Computed values

Task: estimate the DFT-r2SCAN result for Ag2CdGeS4 (Pna21).
Answer: one-dimensional root-mean-square displacement of sulfur at 0 K 5.5 pm, one-dimensional root-mean-square displacement of sulfur at 300 K 13.2 pm, one-dimensional root-mean-square displacement of germanium at 0 K 4.3 pm, one-dimensional root-mean-square displacement of germanium at 300 K 10.9 pm, one-dimensional root-mean-square displacement of silver at 0 K 5.8 pm and one-dimensional root-mean-square displacement of silver at 300 K 19.1 pm